| Crystal | Space group | Case | Functional | Remark | γel [mJ/(mol K²)] |
|---|---|---|---|---|---|
| TaNb4W | C2/m | - | PBEsol+DMFT | - | 18.084 |
| MgNi2Al | P4/mmm | - | PBEsol+DMFT | - | 5.324 |
| PdTeSe | Pmn21 | - | PBEsol+DMFT | - | 3.117 |
| tetragonal Ge2 Ni3 Pd1 | P4mm, tetragonal | - | PBEsol+DMFT | - | 2.760 |
| hexagonal Ga2 V1 Zr6 (10-10) surface | P-62m, hexagonal | 6.5 Å film | PBEsol+DMFT | - | 32.670 |
| MgV4Co5 | P4/mmm | - | PBEsol+DMFT | - | 106.1 |
| orthorhombic Si6 V2 W1 | C222, orthorhombic | - | PBEsol+DMFT | - | 12.483 |
| CaYCo2Ge2 | C2/m | - | PBEsol+DMFT | - | 14.694 |
| Sc2CoP | Amm2 | - | PBEsol+DMFT | - | 10.600 |
| triclinic C4 Cr6 Hf1 N4 Ti1 | P-1, triclinic | - | PBEsol+DMFT | - | 19.82 |
| orthorhombic N6 Ta1 Ti1 Zr4 | Amm2, orthorhombic | +1% biaxial strain in the (100) plane | PBEsol+DMFT | - | 9.79 |
| monoclinic Co1 Ir2 (100) surface | C2/m, monoclinic | 4.7 Å film | PBEsol+DMFT | - | 28.653 |
| tetragonal Ga1 Hf1 Ti1 Zn1 | I-4m2, tetragonal | - | PBEsol+DMFT | - | 9.032 |
| Ru5Pt4 | I4/mmm | +3% uniaxial strain along [110] | PBEsol+DMFT | - | 22.329 |
| tetragonal B1 C1 Fe1 Hf1 | P4/nmm, tetragonal | +4.5% biaxial strain in the (001) plane, other dimensions held | PBEsol+DMFT | not the ground state | 17.788 |
| rhombohedral Co2 Ga4 Ir1 Ni1 (11-20) surface | R-3m, rhombohedral | 4.1 Å film | PBEsol+DMFT | - | 43.248 |